Simulation summary

## NiP₃ in Im3̄, cubic
DFT-PBE results
conventional cell volume (Z = 8): 481.3 Å³

## Cu₂GeSe₃ in P31m, trigonal
AM05 results
conventional cell volume: 259.1 Å³
number of atoms in the cell: 12

## Sc₂Al in P6₃/mmc, hexagonal
vdW-DF-cx results
conventional cell volume (Z = 2): 124.8 Å³

## zincblende ZnS in F4̄3m, cubic
DFT-PBEsol results
conventional cell volume: 153.8 Å³
number of formula units Z: 4

## InCdBiCl₆ in P312, trigonal
DFT-HSE06 results
conventional cell volume (9 atoms): 297.8 Å³

## Ta₈Mn₇In₅ in Pmmm, orthorhombic
DFT-r2SCAN results
conventional cell volume (Z = 1): 342.6 Å³

## Sr₃O₂(SO₄) in P1̄, triclinic
DFT-r2SCAN results
conventional cell volume: 593.2 Å³
number of atoms in the cell: 40

## LiCdInSe₃ in P1, triclinic
DFT-HSE06 results
conventional cell volume: 163.0 Å³
number of atoms in the cell: 6

## Pd₂PbBi in Cm, monoclinic
r²SCAN+rVV10 results
conventional cell volume: 332.6 Å³
number of atoms in the cell: 16

## ZrNbIr₁₀ in C2/m, monoclinic
DFT-HSE06 results
conventional cell volume (24 atoms): 352.2 Å³
volume per atom: 14.68 Å³

## B₃AlN₂As₂ in P3m1, trigonal
DFT-PBE results
conventional cell volume: 91.63 Å³
number of formula units Z: 1
volume per atom: 11.45 Å³

## Sc₂Pd₃Al in P3̄m1, trigonal
DFT-PBEsol results
conventional cell volume (12 atoms): 195.1 Å³

## PbSnPoSe in R3m, rhombohedral
r²SCAN+rVV10 results
conventional cell volume (hexagonal axes): 378.2 Å³
number of atoms in the cell: 12

## Hf₃Ni₄Sb₄ in I4̄2m, tetragonal
DFT-r2SCAN results
conventional cell volume (22 atoms): 435.4 Å³

## CsAgF₅ in C2/m, monoclinic
r²SCAN+D3(BJ) results
conventional cell volume (14 atoms): 244.7 Å³

## Ho₆TaO₁₂ in R3̄, rhombohedral
DFT-r2SCAN results
conventional cell volume (hexagonal axes, 57 atoms): 757.5 Å³

## CH₇P₇O₄ in Pc, monoclinic
HSE06+D3 results
conventional cell volume (Z = 2): 561.4 Å³
volume per atom: 14.77 Å³

## Na₂SrGeS₄ in R3c, rhombohedral
r²SCAN0 results
conventional cell volume (hexagonal axes): 3345 Å³
number of atoms in the cell: 144

## Cs₂NiO₃ in Pbcm, orthorhombic
DFT-r2SCAN results
conventional cell volume: 606.5 Å³
number of formula units Z: 4
volume per atom: 25.27 Å³

## β-SrUO₄
DFT-r2SCAN results
conventional cell volume (24 atoms): 358.6 Å³

## GeSiS₃ in P2₁/c, monoclinic
DFT-r2SCAN results
conventional cell volume: 493.0 Å³
number of formula units Z: 4

## Rb₂BeSnTe₄ in Fddd, orthorhombic
r²SCAN+rVV10 results
conventional cell volume (Z = 8): 2419 Å³
volume per atom: 37.80 Å³

## ZrRh2Li in P4/mmm
HSE12s results
conventional cell volume: 58.77 Å³
number of formula units Z: 1

## KCuAs in P63/mmc
DFT-PBEsol results
conventional cell volume (6 atoms): 146.2 Å³
volume per atom: 24.36 Å³